Simulation summary

Formula & Symmetry & Method & Unit cell volume [Å³] & Number of atoms in the cell \\
\hline
Ba2HfPtO6 & No. 225 & r2SCAN & 548.8 & 40 \\